First-principles data

formula & symmetry & functional & unit-cell volume (12 atoms) [Å³] \\
\hline
NaMnSbO3 & P-1 & r²SCAN+U & 199.2 \\